Simulation summary

Formula & Symmetry & Method & Result \\
\hline
h-BN monolayer/Cu(100) & - & r2SCAN+rVV10 & unrelaxed work of separation W_sep 0.413 J/m2; interfacial separation d_int 3.184 Å; contact work function 4.595 eV; vacuum-level shift ΔE_vac upon sheet adsorption -0.847 eV \\
Ag3GaSc4 & #166 & r2SCAN meta-GGA & Sc 3d electron count per atom (filled states) 1.8; barycentre of the filled part of the Sc 3d band referenced to the Fermi energy -1.80 eV; Ag 4d electron count per atom (filled states) 9.7; barycentre of the filled part of the Ag 4d band referenced to the Fermi energy -5.37 eV; Ga 4s electron count per atom (filled states) 1.3; barycentre of the filled part of the Ga 4s band referenced to the Fermi energy -6.50 eV \\